First-principles data

Within r²SCAN, tetragonal TiIr is found to have a colour CIELAB (L*) of 79, a colour CIELAB (a*) of -2, a colour CIELAB (b*) of 0.00 and a colour CIELAB (C*) of 2.